Simulation summary

Crystal	Symmetry	Case	Functional	Remark	(+2/+1) charge transition level above the VBM [eV]	(+2/+1) charge transition level below the CBM [eV]
ordered Hf0.5Zr0.5O2	Pc	substitutional yttrium on the hafnium site next to substitutional yttrium on the zirconium site, ordered alloy phase	hybrid DFT (HSE06)	the host may rearrange around Y_Hf–Y_Zr(+2); the host may rearrange around Y_Hf–Y_Zr(+1)	0.43	5.15